compound, symmetry, system, functional, result
In2GeCl6, "Fm-3m, #225", -, "perturbation theory for phonon-assisted absorption (PBEsol, moved to HSE06's band edges)", indirect (phonon-assisted) absorption coefficient slightly above the bandgap 81.5 per cm; coefficient of phonon-mediated optical absorption at 10 K for a photon energy 0.2 eV above the energy gap 16.7 per cm
AlSeO4F, "C2/c, #15", T = 600 K, DFT (r2SCAN), wavenumber below which modes carry 50% of the heat in a polycrystal with 100 nm grains 107 cm^-1; wavenumber below which modes carry 90% of the heat in a polycrystal with 100 nm grains 403 cm^-1